First-principles data

HSE run on RbNa2AlF6 (space group P21/c) finished: computed direct band gap = 8.76 eV, computed band-gap energy (incl. SOC) = 8.69 eV
HSE run on AuInPd2 (space group Pmm2) finished: density of states within about 0.2 eV of the Fermi energy = 0.304 states/eV per atom, mean Fermi velocity ⟨vF⟩ = 8.384 10⁵ m/s, modulus of rigidity (Hill average) = 26.03 GPa, E_Hill = 73.18 GPa, polycrystalline Poisson's ratio ν (Hill average) = 0.406, isotropic aggregate VP = 3.577 km/s